According to r2SCAN meta-GGA, the (0 1 0) face of Mn-Co-In compound Mn$_{2}$CoIn (Imm2, No. 44) (Mn$_{2}$CoIn-terminated, with Mn$_{2}$CoIn beneath) has a mean in-plane tensile surface stress of 1.9 N/m.
According to r2SCAN meta-GGA, the barium copper aluminum fluoride Ba$_{3}$Cu$_{2}$Al$_{2}$F$_{16}$ (P2$_{1}$, No. 4) has a net magnetic moment μ of 0.00 μ_B/atom.
At the r2SCAN meta-GGA level, the Sc-Zr-Pt-Cu compound ScZrPtCu (F$\bar{4}$3m, No. 216) shows a bulk modulus B of 137 GPa.
At the r2SCAN meta-GGA level, the lanthanum platinum silver germanide La$_{3}$Pt$_{2}$Ag$_{2}$Ge$_{4}$ (Immm, No. 71) shows an elastic tensor component C$_{11}$ of 123 GPa, an elastic tensor component C$_{12}$ of 61.7 GPa, an elastic tensor component C$_{13}$ of 69.8 GPa, an elastic tensor component C$_{22}$ of 165 GPa, an elastic tensor component C$_{23}$ of 91.8 GPa and an elastic tensor component C$_{33}$ of 156 GPa.
At the r2SCAN meta-GGA level, Gd(SeO$_{4}$)F (Pnma, No. 62) shows an energy above the hull (EAH) of 0.0 meV per atom, an E$_{coh}$ per atom of 4.91 eV/atom and a mass density of 5.11 g/cm3.
According to r2SCAN meta-GGA, the Zr-Ti-Al compound Zr$_{2}$TiAl$_{3}$ (P6$_{3}$/mmc, No. 194) has a Zr 4d partial density of states at the Fermi level per eV per Zr atom of 1.02, a Ti 3d partial density of states at the Fermi level per eV per Ti atom of 1.75 and an Al 3p partial density of states at the Fermi level per eV per Al atom of 0.21.
According to r2SCAN meta-GGA, YNi6Si4 (P-6m2) has a free-carrier plasma energy without interband screening of 3.49 eV, a minimum unscreened plasma energy over polarizations of 3.10 eV, an α$_{s}$ (opaque sample) of 46 %, a visible transmittance T$_{vis}$ at a film thickness of 10 nm of 28 % and an absorptive part ε$_{2}$ of the interband dielectric function averaged from 800 to 2500 nm of 33.
At the r2SCAN meta-GGA level, the yttrium nickel aluminum germanide Y$_{2}$Ni$_{4}$AlGe$_{3}$ (P$\bar{4}$m2, No. 115) shows an electronic DOS at the Fermi energy of 0.55 per eV per atom.
At the r2SCAN+rVV10 level, C$_{0.67}$Si$_{0.33}$ glass (ρ = 2.208 g/cm³) (remark: a learned potential made the glass; this method failed its lab check; its conductivities tend to be low) shows a κ$_{AF}$ at 600 K of 1.15 W/m-K.
According to r2SCAN meta-GGA, the barium nickel sulfide BaNi$_{2}$S$_{4}$ (P2$_{1}$/m, No. 11) (for T = 600 K) has a κ$_{L}$ along a of 2.6 W/m-K, a lattice contribution to the b-axis thermal conductivity of 3.2 W/m-K and a κ$_{L}$,c of 1.6 W/m-K.
At the r2SCAN meta-GGA level, the Ca-Pd-Al compound Ca$_{3}$Pd$_{2}$Al$_{9}$ (Immm, No. 71) shows a Ca 3d partial density of states at the Fermi level per eV per Ca atom of 0.34, a Pd 4d partial density of states at the Fermi level per eV per Pd atom of 0.17 and an Al 3p partial density of states at the Fermi level per eV per Al atom of 0.29.
At the r2SCAN+rVV10 level, BiNbSbSe$_{6}$ (P3m1, No. 156) (remark: the magnetic order is undecided) shows a maximum local magnetic moment of 0.61 μB, a saturation magnetization of 0.00 T, an abs((N_↑ − N_↓)/(N_↑ + N_↓)) at E$_{F}$ of 0.00 % and an energetic preference for ferromagnetism over the lowest-lying alternative ordering of 0.0 meV per magnetic atom.